Computed values

[r2SCAN] double perovskite Ba₂HoNbO₆: volume of the unit cell (Z = 4) = 601.6 Å³, volume per atom = 15.04 Å³
[r2SCAN+rVV10] orthorhombic Li₃NbSe₄ (No. 31): volume of the unit cell (Z = 2) = 396.8 Å³
[r2SCAN+rVV10] triclinic CuC₄H₄O₄·H₂O (No. 2): volume of the unit cell = 299.2 Å³, number of atoms in the cell = 32
[r2SCAN] orthorhombic La₂SiN₃ (No. 64): volume of the unit cell (48 atoms) = 718.1 Å³
[r2SCAN] monoclinic Ba₂BiTaO₆ (No. 12): volume of the unit cell (20 atoms) = 315.4 Å³, volume per atom = 15.77 Å³
[rev-vdW-DF2] rhombohedral Te₃As₄ (No. 166): volume of the unit cell (hexagonal axes, Z = 6) = 1096 Å³
[rigid-ion Morse (force field)] rhombohedral ordered MgSn₀.₅Ge₀.₅O₃ (No. 146): volume of the unit cell (hexagonal axes) = 319.8 Å³, number of atoms in the cell = 30, volume per atom = 10.66 Å³
[r2SCAN] triclinic Cu₂ZnSiSe₃S (No. 1): volume of the unit cell = 162.2 Å³, number of formula units Z = 1
[r2SCAN] rhombohedral GaAl₄P₄As (No. 160): volume of the unit cell (hexagonal axes) = 627.0 Å³, number of formula units Z = 3
[vdW-DF-C09] cubic Cu₇In (No. 225): volume of the unit cell (Z = 4) = 402.7 Å³
[mBEEF] WC-type HfS (P-6m2): volume of the unit cell = 33.43 Å³, number of formula units Z = 1, volume per atom = 16.72 Å³
[r2SCAN+rVV10] ReAlSi (I4mm): volume of the unit cell = 80.28 Å³, number of formula units Z = 2, volume per atom = 13.38 Å³
[SevenNet-l3i5 (machine-learned potential)] Sr2TiSnO6 (Fm-3m): volume of the unit cell (40 atoms) = 522.8 Å³
[r2SCAN] orthorhombic V₃WC₄ (No. 42): volume of the unit cell (Z = 4) = 306.9 Å³
[MACE-MPA-0 (machine-learned potential)] orthorhombic AgAuIn₄ (No. 38): volume of the unit cell (48 atoms) = 1159 Å³, volume per atom = 24.14 Å³
[PBEsol] alpha-SnS (Pnma) (remark: doubtful: it relaxed to a cell whose proportions differ from the given one's by over 8%): volume of the unit cell (8 atoms) = 186.7 Å³
[PET-MAD-S 1.6 (machine-learned potential)] trigonal SnHgS₂ (No. 164): volume of the unit cell (4 atoms) = 107.9 Å³
[SevenNet-0 (machine-learned potential)] tetragonal ZrNF (No. 129): volume of the unit cell = 75.33 Å³, number of atoms in the cell = 6, volume per atom = 12.55 Å³
[LDA] orthorhombic BaCaHf₂O₆ (No. 38): volume of the unit cell = 273.9 Å³, number of formula units Z = 2
[HISS] rhombohedral Mg₃V₂O₈ (No. 166): volume of the unit cell (hexagonal axes) = 421.8 Å³, number of formula units Z = 3
[r2SCAN+rVV10] GdIrI6 (C2): volume of the unit cell = 601.9 Å³, number of formula units Z = 2
[r2SCAN] orthorhombic Sr₂Pd₂Ga (No. 43): volume of the unit cell (40 atoms) = 971.2 Å³
[r2SCAN+U] orthorhombic LiMnO₂ (No. 51): volume of the unit cell = 141.9 Å³, number of atoms in the cell = 16
[LDA] Li4Sn (I4/m): volume of the unit cell (Z = 2) = 167.5 Å³